Calculated properties

Task: estimate the GGA-PBE result for Co2O(PO4) [I41/amd].
Answer: conventional cell volume (Z = 4) 350.4 Å³

Q: What does BEEF-vdW give for WCo2B4 [Immm]?
A: The conventional cell volume is 116.2 Å³, the number of atoms in the cell is 14 and the volume per atom is 8.298 Å³.

Q: What does rSCAN give for Ba2ScRuO6 [Fm-3m] (remark: not the ground state)?
A: The conventional cell volume is 539.0 Å³ and the number of atoms in the cell is 40.

Task: estimate the BEEF-vdW result for cubic Sc$_6$Sn$_2$N (scandium tin nitride) [Fm-3m].
Answer: conventional cell volume 728.4 Å³, number of formula units Z 4 and volume per atom 20.23 Å³

Task: estimate the r²SCAN result for hexagonal BNi$_6$Si$_2$ [P-62m].
Answer: conventional cell volume 90.00 Å³ and number of atoms in the cell 9

Q: What does r²SCAN give for β-O$_2$Pb?
A: The conventional cell volume (Z = 2) is 84.96 Å³.

Task: estimate the r²SCAN result for trigonal MgIn$_2$Se$_3$ (magnesium indium selenide) [P3m1].
Answer: conventional cell volume 176.3 Å³ and number of atoms in the cell 6

Q: What does non-SCC DFTB (tight binding) give for alpha-quartz O$_2$Si [P3$_1$21]?
A: The conventional cell volume (Z = 3) is 110.6 Å³.

Q: What does PBEsol+D3(BJ) give for trigonal P$_2$Se$_3$ [P-3m1]?
A: The conventional cell volume is 99.29 Å³, the number of atoms in the cell is 5 and the volume per atom is 19.86 Å³.

Q: What does GGA-PBEsol give for TaNbO4 [Cmmm]?
A: The conventional cell volume (12 atoms) is 139.8 Å³.

Q: What does GGA-PBEsol give for triclinic Be$_4$Cd$_2$S$_3$Se$_3$ [P1]?
A: The conventional cell volume is 221.8 Å³ and the number of atoms in the cell is 12.

Task: estimate the r²SCAN result for orthorhombic CCo$_2$Pr$_2$Si [Immm].
Answer: conventional cell volume 216.8 Å³ and number of formula units Z 2

Task: estimate the HSE result for hexagonal Sb$_2$SiZr$_6$ [P-62m].
Answer: conventional cell volume (Z = 1) 193.1 Å³

Task: estimate the GGA-PBEsol result for cubic As$_3$In$_4$Sb [Pm-3m].
Answer: conventional cell volume 190.9 Å³, number of formula units Z 1 and volume per atom 23.86 Å³

Task: estimate the DFT-LDA result for CdGeP$_2$ chalcopyrite.
Answer: conventional cell volume (16 atoms) 344.1 Å³

Task: estimate the r²SCAN result for trigonal Au-Cu-Sn compound AuCuSn$_2$ [P3m1].
Answer: conventional cell volume (Z = 3) 249.0 Å³